First-principles data

With r²SCAN, we obtain for EuO9Ra3Ta2 (P-3m1) a magnetic polarization J of 0.35 T and a spin polarisation P(EF) of 98 %.